Computed values

Calculations on CePd2Zn3 (P6/mmm) with r2SCAN yield a plasma energy of 5.34 eV, a square root of the mean-square Fermi velocity of 5.46 ×10⁵ m/s, an interconnect figure of merit ρλ of 10.5 ×10⁻¹⁶ Ω m², a min. plasma freq. of 4.47 eV, a maximum plasma frequency of 6.74 eV and a best-axis ρλ of 7.09 ×10⁻¹⁶ Ω m². With r2SCAN, we obtain for IrPdRh (Pmmn) a L* value of 92, an a* of -1, a CIELAB b* of 3 and a CIELAB chroma C* of 3. Calculations on crystalline Hf3ZrC4 on amorphous Al2O3 with 7 O/nm² between them with r2SCAN (remark: a learned potential made the glass) yield a work function of the separated electrode of 4.685 eV. Calculations on P2Ru2Sc (I4/mmm) with PBEsol yield a volume of 14.5 Å³/atom. With r2SCAN+U, we obtain for Bi2CuO6Ti (P21/c) a Bi 6s orbital occupancy per atom of 1.8, a mean energy of the filled bismuth 6s states measured from the valence band edge of -8.44 eV, a Bi 6p orbital occupancy per atom of 1.2, a mean energy of the filled bismuth 6p states measured from the valence band edge of -4.23 eV, a Cu 3d orbital occupancy per atom of 9.2 and a mean energy of the filled copper 3d states measured from the valence band edge of -3.79 eV. With r2SCAN+rVV10 with HSE06 band edges, we obtain for antisite Sb on the La sublattice in Br2LaS2Sb (P21/c) (Wyck. 4e, frac. coords 0.38 0.62 0.26, defect's lowest-energy growth limit) (remark: further charges may be stable) a formation energy in the 0 charge state with the Fermi level at the valence band maximum of 0.59 eV, a formation energy in the -1 charge state with the Fermi level at the valence band maximum of 2.74 eV and a formation energy in the -2 charge state with the Fermi level at the valence band maximum of 5.37 eV. With r2SCAN, we obtain for Sr3Pd2Pt7 (R-3m) a reflectance at 450 nm of 56 %, a reflectance at 550 nm of 63 %, a reflectance at 633 nm of 64 % and a reflectance at 650 nm of 64 %. With a thermal average over PBEsol's bands (fitted to HSE06's, with spin-orbit coupling), we obtain for CaF6Ge (Fm-3m) a conductivity effective mass of holes from the HSE06 band structure of 5.986 m₀. Calculations on VS2 (Fmm2) with r2SCAN+D3(BJ) yield a lattice parameter a of 3.176 Å, a length of lattice vector b of 12.15 Å, a unit cell dimension c of 5.475 Å, a theoretical density of 3.618 g/cm3 and a mean NN distance of 2.350 Å. Calculations on the (010) surface of AgNiF3 (Cmcm) (ending in Ag over 2 F, from the bulk band edges) with r2SCAN+U yield a surface electron affinity (EA) of 2.98 eV. Calculations on Ba4Cu3Pd (Pmm2) with r2SCAN yield a ρλ along the worst axis of 37.6 ×10⁻¹⁶ Ω m². With r2SCAN+rVV10, we obtain for LiSe2Tl3 (C2/m) a mean Bader effective charge Q_B of Li of 0.88 e, a mean Bader effective charge Q_B of Tl of 0.43 e and a mean Bader effective charge Q_B of Se of -1.09 e. With r2SCAN shifted to the HSE06 gap, we obtain for ordered RbTa0.5Nb0.5O3 (Fm-3m) a direct optical absorption onset E_onset at 10 μm⁻¹ of 3.83 eV, a linear absorption coefficient (direct transitions, 589 nm) of 0.00 per μm and a maximum theoretical PV efficiency for a 0.5-micrometer-thick absorber (direct absorption only) of 0.9 %. Calculations on C2CaO6Sn (P21/c) with r2SCAN yield a formation energy of -1.89 eV atom⁻¹. With r2SCAN, we obtain for Al2La6S14Si (P3) a bulk modulus of 62 GPa. With r2SCAN+U, we obtain for F5K2RbV (Immm) a ΔE_hull of 6 meV per atom and a theoretical density of 3.31 g/cm3. With r2SCAN+rVV10, we obtain for KC4O3SF9 (P-1) a ΔE_hull of 148 meV per atom, a cohesive energy (E_coh) of 4.51 eV atom⁻¹ and a theoretical density of 2.51 g/cm3. Calculations on CoRh2Sc3 (P-3m1) with r2SCAN yield a magnetic moment of 0.00 μB per atom. With r2SCAN+rVV10, we obtain for AgSTe (P1) a theoretical density of 6.13 g/cm3. With r2SCAN with HSE06 band edges, we obtain for Mg on Si's site in Mg2SiSe4 (Pnma) a zero-phonon line for electron capture in charge state -1 of 2.04 eV, a Franck–Condon shift for electron capture at charge -1 of 0.48 eV, an avg. phonon energy (e⁻ capture at q = -1) of 28 meV, a lower-bound estimate of the Huang–Rhys parameter S for electron trapping in charge state -1 of 17.0, a classical barrier for electron capture by multiphonon emission at a center of charge -1 of 1.25 eV and an emission peak energy for radiative electron capture in charge state -1 of 1.55 eV. With HSE06, we obtain for SrV2(P2O7)2 (P-1) a calculated smallest direct band-gap energy E_g,dir of 3.26 eV. With HSE12s, we obtain for CrMo2O6V (R3) (P = 2 GPa) a calculated E_gap of 0.00 eV. Calculations on CoMnSi (Pnma) with HSE06 yield a magnetic moment of 1.33 μB per atom. With PBEsol, we obtain for BaSrAl4Se4Te4 (C222) a formation energy of -1.03 eV atom⁻¹. With r2SCAN+rVV10, we obtain for C8H18N2O4 (P-1) an a-axis hole mass m_h,a of 1.9 m₀ and a hole effective mass at 6° from the normal to the ab plane of 26 m₀. With r2SCAN, we obtain for BaCuS3Sc (Cmcm) (calculated at 600 K) a lattice thermal conductivity along the a axis of 2.1 W/m·K, a lattice contribution to the b-axis thermal conductivity of 1.2 W/m·K and a κ_L along c of 1.4 W/m·K. With r2SCAN+U+rVV10, we obtain for FeO5PdSb (P-1) a volume of 11.3 Å³/atom. Calculations on GeIn2Na2Se6 (Cc) with optB86b-vdW yield a formation energy of -0.67 eV atom⁻¹. With PBEsol+D3(BJ), we obtain for ordered Mg0.5Zn0.5S (Pmc21) (uniaxial strain ε = -1.2% along [010]) a directional harmonic mean hole mass ⟨1/m_h*⟩⁻¹ of 0.658 m₀. With r2SCAN+rVV10, we obtain for BrInTe (P21/c) (calculated at 300 K) a lattice thermal conductivity along the a axis within a single 100 nm grain of 0.38 W/m·K, an intragranular κ_lat along the b axis (grain size 100 nm) of 0.69 W/m·K and a κ_L ∥ c (within one 100 nm grain) of 0.71 W/m·K. With r2SCAN, we obtain for Sc2NiGe (P21/m) a bulk modulus of 101 GPa. With PBEsol, we obtain for neutral antisite Ag on the P sublattice (site 1 of 3) in AgCu3P4Sr2 (P-4m2) (30-atom cell, chemical potentials of the pure elements) an E_f of 0.57 eV.